{"formula": "Li₄Pu₃ZrS₈", "sg": "#166", "xc": "r2SCAN meta-GGA", "⟨V_Bader⟩(Li) [Å^3]": 4.0, "⟨V_Bader⟩(Pu) [Å^3]": 20.1, "⟨V_Bader⟩(Zr) [Å^3]": 13.2, "⟨V_Bader⟩(S) [Å^3]": 30.0}
{"formula": "Fr2LuAgBr6", "sg": "Fm-3m", "xc": "r2SCAN+rVV10", "⟨V_Bader⟩(Fr) [Å^3]": 43.0, "⟨V_Bader⟩(Ag) [Å^3]": 19.4, "⟨V_Bader⟩(Lu) [Å^3]": 13.9, "⟨V_Bader⟩(Br) [Å^3]": 37.2}
{"formula": "RbBe₂B₂O₄(BO₃)", "sg": "#31", "xc": "r2SCAN meta-GGA", "⟨V_Bader⟩(Rb) [Å^3]": 26.0, "⟨V_Bader⟩(Be) [Å^3]": 1.4, "⟨V_Bader⟩(B) [Å^3]": 1.7, "⟨V_Bader⟩(O) [Å^3]": 16.2}
{"formula": "NaZnCrF₆", "sg": "#163", "xc": "r2SCAN+U", "⟨V_Bader⟩(Na) [Å^3]": 8.4, "⟨V_Bader⟩(Zn) [Å^3]": 8.7, "⟨V_Bader⟩(Cr) [Å^3]": 7.5, "⟨V_Bader⟩(F) [Å^3]": 14.8}
{"formula": "Co₄PdS₈", "sg": "#12", "xc": "r2SCAN meta-GGA", "⟨V_Bader⟩(Co) [Å^3]": 9.0, "⟨V_Bader⟩(Pd) [Å^3]": 14.7, "⟨V_Bader⟩(S) [Å^3]": 19.5}
{"formula": "NaZn2(SeO3)2(OH)", "sg": "Pnma", "xc": "r2SCAN meta-GGA", "⟨V_Bader⟩(Na) [Å^3]": 8.9, "⟨V_Bader⟩(Zn) [Å^3]": 8.9, "⟨V_Bader⟩(H) [Å^3]": 3.1, "⟨V_Bader⟩(Se) [Å^3]": 16.2, "⟨V_Bader⟩(O) [Å^3]": 15.0}
{"formula": "Ho₃NTe₃", "sg": "#14", "xc": "r2SCAN+rVV10", "⟨V_Bader⟩(Ho) [Å^3]": 16.7, "⟨V_Bader⟩(N) [Å^3]": 16.1, "⟨V_Bader⟩(Te) [Å^3]": 42.0}
{"formula": "Mg₂MnPd₈", "sg": "#12", "xc": "r2SCAN meta-GGA", "⟨V_Bader⟩(Mg) [Å^3]": 5.4, "⟨V_Bader⟩(Mn) [Å^3]": 11.1, "⟨V_Bader⟩(Pd) [Å^3]": 18.1}
{"formula": "Ba₂YTaO₆", "sg": "#225", "xc": "r2SCAN meta-GGA", "⟨V_Bader⟩(Ba) [Å^3]": 23.1, "⟨V_Bader⟩(Y) [Å^3]": 11.8, "⟨V_Bader⟩(Ta) [Å^3]": 8.8, "⟨V_Bader⟩(O) [Å^3]": 14.1}
{"formula": "Y₁₂Cu₅In", "sg": "#71", "xc": "r2SCAN meta-GGA", "⟨V_Bader⟩(Y) [Å^3]": 22.5, "⟨V_Bader⟩(Cu) [Å^3]": 29.9, "⟨V_Bader⟩(In) [Å^3]": 48.3}
{"formula": "FrMnHP3O10", "sg": "C2", "xc": "r2SCAN+U", "⟨V_Bader⟩(Fr) [Å^3]": 42.2, "⟨V_Bader⟩(Mn) [Å^3]": 7.8, "⟨V_Bader⟩(H) [Å^3]": 1.1, "⟨V_Bader⟩(P) [Å^3]": 2.9, "⟨V_Bader⟩(O) [Å^3]": 16.7}
{"formula": "Zn₃Ga₄", "sg": "#148", "xc": "r2SCAN meta-GGA", "⟨V_Bader⟩(Zn) [Å^3]": 15.6, "⟨V_Bader⟩(Ga) [Å^3]": 17.7}
{"formula": "Ni₁₄RhPt", "sg": "#38", "xc": "r2SCAN meta-GGA", "⟨V_Bader⟩(Ni) [Å^3]": 10.7, "⟨V_Bader⟩(Rh) [Å^3]": 13.8, "⟨V_Bader⟩(Pt) [Å^3]": 15.8}
{"formula": "NaTl₂AgSe₂", "sg": "#72", "xc": "r2SCAN+rVV10", "⟨V_Bader⟩(Na) [Å^3]": 9.1, "⟨V_Bader⟩(Tl) [Å^3]": 31.5, "⟨V_Bader⟩(Ag) [Å^3]": 19.9, "⟨V_Bader⟩(Se) [Å^3]": 32.3}
{"formula": "LiGa(NH₂)₄", "sg": "#14", "xc": "r2SCAN+rVV10", "⟨V_Bader⟩(Li) [Å^3]": 3.3, "⟨V_Bader⟩(Ga) [Å^3]": 10.1, "⟨V_Bader⟩(N) [Å^3]": 17.5, "⟨V_Bader⟩(H) [Å^3]": 4.1}
{"formula": "Na6MgBr6Cl2", "sg": "Fm-3m", "xc": "r2SCAN+rVV10", "⟨V_Bader⟩(Na) [Å^3]": 9.3, "⟨V_Bader⟩(Mg) [Å^3]": 6.0, "⟨V_Bader⟩(Br) [Å^3]": 40.7, "⟨V_Bader⟩(Cl) [Å^3]": 36.4}
{"formula": "Cs₆AgI₅", "sg": "#12", "xc": "r2SCAN+rVV10", "⟨V_Bader⟩(Cs) [Å^3]": 43.0, "⟨V_Bader⟩(Ag) [Å^3]": 58.5, "⟨V_Bader⟩(I) [Å^3]": 64.3}
{"formula": "Sr₄SiAs₄", "sg": "#218", "xc": "r2SCAN+rVV10", "⟨V_Bader⟩(Sr) [Å^3]": 20.5, "⟨V_Bader⟩(Si) [Å^3]": 13.1, "⟨V_Bader⟩(As) [Å^3]": 40.5}
{"formula": "CoBPO₄(OH)₂", "sg": "#152", "xc": "r2SCAN+U", "⟨V_Bader⟩(Co) [Å^3]": 9.5, "⟨V_Bader⟩(H) [Å^3]": 2.0, "⟨V_Bader⟩(B) [Å^3]": 1.2, "⟨V_Bader⟩(P) [Å^3]": 2.8, "⟨V_Bader⟩(O) [Å^3]": 14.2}
{"formula": "CoP₂O₇", "sg": "#4", "xc": "r2SCAN+U", "⟨V_Bader⟩(P) [Å^3]": 2.8}
{"formula": "BaFeF₆", "sg": "#166", "xc": "r2SCAN+U", "⟨V_Bader⟩(Ba) [Å^3]": 22.6, "⟨V_Bader⟩(Fe) [Å^3]": 6.4, "⟨V_Bader⟩(F) [Å^3]": 13.8}
{"formula": "La₃Pd₄Sn₆", "sg": "#62", "xc": "r2SCAN meta-GGA", "⟨V_Bader⟩(La) [Å^3]": 23.6, "⟨V_Bader⟩(Pd) [Å^3]": 23.0, "⟨V_Bader⟩(Sn) [Å^3]": 24.9}
{"formula": "NiIr2S4", "sg": "Fd-3m", "xc": "r2SCAN meta-GGA", "⟨V_Bader⟩(Ni) [Å^3]": 13.7, "⟨V_Bader⟩(Ir) [Å^3]": 15.0, "⟨V_Bader⟩(S) [Å^3]": 18.2}
{"formula": "Ti9C2N4", "sg": "P-3c1", "xc": "r2SCAN meta-GGA", "⟨V_Bader⟩(Ti) [Å^3]": 10.7, "⟨V_Bader⟩(C) [Å^3]": 13.9, "⟨V_Bader⟩(N) [Å^3]": 11.8}
{"formula": "RbLiPaTe₄", "sg": "#11", "xc": "r2SCAN+rVV10", "⟨V_Bader⟩(Rb) [Å^3]": 29.3, "⟨V_Bader⟩(Li) [Å^3]": 3.6, "⟨V_Bader⟩(Pa) [Å^3]": 22.2, "⟨V_Bader⟩(Te) [Å^3]": 43.0}
{"formula": "SrFeTi(PO₄)₃", "sg": "#161", "xc": "r2SCAN+U", "⟨V_Bader⟩(Sr) [Å^3]": 18.8, "⟨V_Bader⟩(Fe) [Å^3]": 7.3, "⟨V_Bader⟩(Ti) [Å^3]": 6.8, "⟨V_Bader⟩(P) [Å^3]": 2.8, "⟨V_Bader⟩(O) [Å^3]": 16.0}
{"formula": "Sm₂AlGe₃", "sg": "#62", "xc": "r2SCAN meta-GGA", "⟨V_Bader⟩(Sm) [Å^3]": 19.6, "⟨V_Bader⟩(Al) [Å^3]": 10.3, "⟨V_Bader⟩(Ge) [Å^3]": 27.6}
{"formula": "protoenstatite (MgSiO₃)", "xc": "r2SCAN meta-GGA", "⟨V_Bader⟩(Mg) [Å^3]": 4.8, "⟨V_Bader⟩(Si) [Å^3]": 2.8, "⟨V_Bader⟩(O) [Å^3]": 15.4}
{"formula": "CaMg₅", "sg": "#65", "xc": "r2SCAN meta-GGA", "⟨V_Bader⟩(Ca) [Å^3]": 16.7, "⟨V_Bader⟩(Mg) [Å^3]": 27.1}
{"formula": "Ni₈GaP₂", "sg": "#2", "xc": "r2SCAN meta-GGA", "⟨V_Bader⟩(Ni) [Å^3]": 10.5, "⟨V_Bader⟩(Ga) [Å^3]": 11.7, "⟨V_Bader⟩(P) [Å^3]": 12.2}
{"formula": "CaMg₁₂Zn₅", "sg": "#71", "xc": "r2SCAN meta-GGA", "⟨V_Bader⟩(Ca) [Å^3]": 16.4, "⟨V_Bader⟩(Mg) [Å^3]": 14.0, "⟨V_Bader⟩(Zn) [Å^3]": 38.8}
{"formula": "LaIn₇", "sg": "#225", "xc": "r2SCAN meta-GGA", "⟨V_Bader⟩(La) [Å^3]": 24.2, "⟨V_Bader⟩(In) [Å^3]": 27.5}